Computed values

Task: estimate the rSCAN result for SrNi2O6 [P-31m] (constrained to the SrPt2O6 lattice).
Answer: average DOS within approximately ±0.2 eV of the Fermi level 0.950 states/eV per atom, spin polarization P close to the Fermi level -99.99 % and largest on-site spin moment 0.286 μ_B

Task: estimate the vdW-DF result for Sr2ScCuO6 [Fm-3m].
Answer: average DOS within approximately ±0.2 eV of the Fermi level 0.559 states/eV per atom